Computed values

Task: estimate the SevenNet-l3i5 (machine-learned potential) result for hexagonal PdNi4In (#187).
Answer: unit-cell volume 79.55 Å³ and number of formula units Z 1

Q: What does r2SCANh give for TlCd15Be4S20 (P1)?
A: The unit cell volume is 1825 Å³ and the number of formula units Z is 2.

Task: estimate the PET-OMat-S (machine-learned potential) result for KCu4S3 (P4/mmm).
Answer: cell volume 140.7 Å³ and number of atoms in the cell 8

Task: estimate the PBEsol result for tetragonal Pt8Ag (#139).
Answer: unit cell volume 272.7 Å³ and number of formula units Z 2

Q: What does HSE06 give for trigonal ZnHgTe2 (#156)?
A: The cell volume is 257.2 Å³, the number of atoms in the cell is 8 and the volume per atom is 32.15 Å³.

Task: estimate the PBE result for monoclinic Tl2Te (dithallium telluride) (#15).
Answer: unit cell volume 4780 Å³ and number of atoms in the cell 132

Q: What does HSE06 give for AuBiTe (C2/c)?
A: The unit-cell volume (Z = 8) is 707.2 Å³.

Q: What does PET-OMAD-S (machine-learned potential) give for Be2Hg3Zn3S8 (P3m1)?
A: The unit cell volume is 319.7 Å³, the number of atoms in the cell is 16 and the volume per atom is 19.98 Å³.

Task: estimate the r²SCAN result for ZrAuTl (P4/nmm).
Answer: volume of the conventional unit cell (Z = 2) 132.5 Å³

Q: What does r²SCAN give for orthorhombic Ta6WRu5 (#71)?
A: The unit cell volume is 380.9 Å³ and the number of formula units Z is 2.

Q: What does HSE06 give for hexagonal Hf2ZrVN4 (#187)?
A: The conventional cell volume is 87.08 Å³ and the number of atoms in the cell is 8.

Q: What does SevenNet-0+D3(BJ) (machine-learned potential) give for rhombohedral BaBi2O4 (#166)?
A: The unit cell volume (hexagonal axes, 21 atoms) is 433.8 Å³.